Computed values

r2SCAN predicts that TiVH$_{2}$ (P2/m, monoclinic) has a frequency of the highest optical mode at q = 0 neglecting LO–TO splitting of 1548 1/cm, a lowest optical phonon frequency of 195 1/cm and a ν(H) for oscillation in unison with its own images of 1348 1/cm.